DFT results

NiFe5O8 (nickel iron oxide) [C2/m]
functional: r2SCAN+U
E above hull: 0.0 meV per atom
ρ: 5.23 g cm⁻³

Ba3ZnTa2O9 (barium zinc tantalate) [P-3m1]
functional: r2SCAN
E above hull: 0.0 meV per atom
cohesive energy: 6.38 eV per atom
ρ: 7.92 g cm⁻³
SOC-corrected formation energy: -3.106 eV per atom
lab value: density 7.944 g/cm³ (hexagonal perovskite, ceramic, X-ray density)

HgC2NH2I2 [P-1]
functional: r2SCAN+rVV10
E above hull: 188 meV per atom
cohesive energy: 3.67 eV per atom
ρ: 4.81 g cm⁻³
SOC-corrected formation energy: -0.098 eV per atom

CsLiHfF6 (cesium lithium hafnium fluoride) [P-31c]
functional: r2SCAN
E above hull: 33 meV per atom
cohesive energy: 5.23 eV per atom
ρ: 4.31 g cm⁻³
SOC-corrected formation energy: -3.681 eV per atom

Cs2Ag2MnBr6 [R-3m]
functional: r2SCAN+U+rVV10
E above hull: 72 meV per atom
ρ: 4.59 g cm⁻³

Pb2NbO2(SeO3)2Cl [P2_1]
functional: r2SCAN
E above hull: 0.0 meV per atom
cohesive energy: 4.51 eV per atom
ρ: 5.86 g cm⁻³
SOC-corrected formation energy: -1.522 eV per atom
lab value: Pb2NbO2(SeO3)2Cl (monoclinic): density 5.992 g/cm³ (calculated from X-ray cell)

C10H10Cl2N6O [P-1]
functional: r2SCAN+rVV10
E above hull: 357 meV per atom
cohesive energy: 4.70 eV per atom
ρ: 1.68 g cm⁻³

Cs2MnSn3O8 (cesium manganese tin oxide) [R3m]
functional: r2SCAN+U
E above hull: 0.0 meV per atom
ρ: 5.23 g cm⁻³
SOC-corrected formation energy: -1.919 eV per atom

SnP2O7 (tin(IV) pyrophosphate) [Pa-3]
functional: r2SCAN
E above hull: 49 meV per atom
cohesive energy: 5.18 eV per atom
ρ: 3.43 g cm⁻³
SOC-corrected formation energy: -2.186 eV per atom

CsAsP2O8 [R-3]
functional: r2SCAN
E above hull: 0.0 meV per atom
cohesive energy: 4.81 eV per atom
ρ: 3.78 g cm⁻³

h-thulium manganite
functional: r2SCAN+U
remark: 4f levels left out
E above hull: 0.0 meV per atom
ρ: 7.53 g cm⁻³
net magnetisation without the 4f contribution: 1.33 μB per formula unit

MnSn5Br12 [C2/m]
functional: r2SCAN+U+rVV10
E above hull: 48 meV per atom
ρ: 4.54 g cm⁻³
SOC-corrected formation energy: -0.844 eV per atom